{"compound": "HgAlSbTe", "space_group": "R3m", "method": "HSE06", "calculated band gap [eV]": 0.88}
{"compound": "ScGeSbO₆", "space_group": "#102", "system": "Ge vacancy", "method": "r²SCAN with HSE06 band edges", "zero phonon line (electron capture at charge -3) [eV]": 1.81, "relaxation energy (electron capture at charge -3) [eV]": 1.05, "mean phonon energy (electron capture at charge -3) [meV]": 67, "lower bound on the Huang Rhys factor (electron capture at charge -3)": 15.7, "classical barrier to nonradiative capture (electron capture at charge -3) [eV]": 0.14, "emission peak if radiative (electron capture at charge -3) [eV]": 0.76}
{"compound": "Rb₂InTiBr₆", "space_group": "#14", "method": "r²SCAN+U+rVV10", "quadrupole coupling size (In) [MHz]": 16.1, "highest NQR line (In) [MHz]": 2.68, "field gradient Vzz (Ti) [×10²¹ V/m²]": 8.36, "field gradient's asymmetry (Ti)": 0.22, "quadrupole coupling size (Ti) [MHz]": 50.0, "highest NQR line (Ti) [MHz]": 10.7}
{"compound": "BaNb₇O₉", "space_group": "#123", "method": "r²SCAN", "mean linear thermal expansion at 300 K [ppm/K]": 6.2, "mean linear thermal expansion from 300 to 1000 K [ppm/K]": 7.2, "fully quasi harmonic thermal expansion at 300 K [ppm/K]": 6.4, "mean Gruneisen parameter at 300 K": 1.50, "thermal pressure at 300 K [MPa/K]": 3.9, "zero point swelling [% of volume]": 0.54}
{"compound": "BaSr₂Zn₉", "space_group": "#166", "method": "r²SCAN", "remark": "metallic, and in good metals electrons carry most of the heat", "bulk over shear modulus": 2.27, "longitudinal sound speed [km/s]": 3.59, "transverse sound speed [km/s]": 1.89, "mean sound speed [km/s]": 2.12, "Debye temperature [K]": 229, "minimum lattice thermal conductivity [W/(m K)]": 0.54}
{"compound": "K2TlTiBr6", "space_group": "P-1", "method": "r²SCAN+U+rVV10", "hole mass (at 4° from [10−1]) [m_e]": 3.2, "hole mass (at 17° from [011]) [m_e]": 5.7, "hole mass (at 14° from [1−11]) [m_e]": 14}
{"compound": "ordered Mg₀.₅Zn₀.₅S", "space_group": "#8", "method": "r²SCAN", "strongest Raman line [cm-1]": 99, "strongest Raman line percent of area": 20, "strongest Raman line efficiency [×10⁻⁹ per cm per sr]": 11, "total Raman efficiency [×10⁻⁹ per cm per sr]": 56, "mean electronic permittivity": 4.52}
{"compound": "SrCuSi3", "space_group": "I4mm", "method": "r²SCAN", "mean Bader charge (Sr) [e]": 1.37, "mean Bader charge (Cu) [e]": -0.44, "mean Bader charge (Si) [e]": -0.31}